Calculated properties

| compound | method | unit-cell volume (Z = 4) [Å³] |
|---|---|---|
| L21 NbRu2Al | DFT (PBE) | 236.4 |